DFT results

Formula & Symmetry & Theory & Result \\
\hline
Ir₂ZrMg & P4/mmm & r2SCAN meta-GGA & cell volume V (4 atoms) 65.44 Å³; volume per atom 16.36 Å³ \\
ZnHg₂Cd₂S₅ & Imm2 & Stillinger-Weber (force field) & cell volume V 476.6 Å³; number of formula units Z 2 \\
InGa5P2As4 & P3m1 & r2SCAN meta-GGA & cell volume V 273.5 Å³; number of atoms in the cell 12 \\
Al₇Rh₂Cu₂ & C2/m & r2SCAN meta-GGA & cell volume V 309.2 Å³; number of atoms in the cell 22 \\
ordered W₀.₅Mo₀.₅O₃ & Amm2 & rev-vdW-DF2 & cell volume V 203.6 Å³; number of atoms in the cell 16; volume per atom 12.73 Å³ \\
Rh₂Ta & Cmcm & r2SCAN meta-GGA & cell volume V (Z = 4) 180.8 Å³; volume per atom 15.07 Å³ \\
Ta₅Sc & P6̄2m & TM & cell volume V (6 atoms) 113.6 Å³; volume per atom 18.94 Å³ \\
Mo₂Zr₃HfN₆ & P3̄m1 & DFT (PBE) & cell volume V 139.2 Å³; number of atoms in the cell 12 \\
BaGa2S2Te2 & Cccm & PET-MAD-S 1.6 (machine-learned potential) & cell volume V (28 atoms) 879.2 Å³ \\
GaAl₃Sc₄O₁₂ & R3 & SevenNet-l3i5 (machine-learned potential) & cell volume V (hexagonal axes, 60 atoms) 630.1 Å³ \\
PbAg₄SI₄ & P3m1 & r2SCAN meta-GGA & cell volume V (10 atoms) 339.6 Å³; volume per atom 33.96 Å³ \\
2H-gallium antimonide & - & PET-OMAD-S (machine-learned potential) & cell volume V 114.0 Å³; number of atoms in the cell 4; volume per atom 28.49 Å³ \\
Cu₂Ni₂Ca₃P₄ & P3̄m1 & r2SCAN meta-GGA & cell volume V 190.5 Å³; number of formula units Z 1 \\
Ga₂PtYb & Cmcm & r2SCAN meta-GGA & cell volume V 293.3 Å³; number of atoms in the cell 16 \\
PbSnZn₂Cu₄S₈ & Pm & WC & cell volume V 320.5 Å³; number of formula units Z 1 \\
L12 Rh₃Sc & - & r2SCAN meta-GGA & cell volume V 59.12 Å³; number of atoms in the cell 4; volume per atom 14.78 Å³ \\
ZrSrSbAsO₈ & Cm & PBE0-1/3 & cell volume V (Z = 2) 378.0 Å³ \\
HgZnSeTe & Cm & HSE06 hybrid DFT & cell volume V 465.4 Å³; number of formula units Z 4; volume per atom 29.08 Å³ \\
gallium niobate & I4̄m2 & DFT (PBEsol) & cell volume V (Z = 2) 145.6 Å³ \\
MoP & P63/mmc & PET-OMAD-S (machine-learned potential) & cell volume V (Z = 4) 112.8 Å³ \\
ScIn2YN4 & P3m1 & DFT (PBEsol) & cell volume V 124.2 Å³; number of formula units Z 1; volume per atom 15.53 Å³ \\
NbTaGe2Sb2 & P4mm & PET-OMat-S (machine-learned potential) & cell volume V (6 atoms) 117.0 Å³ \\
V₂HfN & P4/nmm & r2SCAN meta-GGA & cell volume V 101.9 Å³; number of formula units Z 2 \\
ordered Hf₀.₅Ti₀.₅ & Cm & DFT (PBEsol) & cell volume V (12 atoms) 230.8 Å³ \\